formula & space group & theory & conventional cell volume (Z = 4) [Å³] \\
\hline
orthorhombic Pt$_{3}$Si & Immm, no. 71 & r²SCAN & 256.8 \\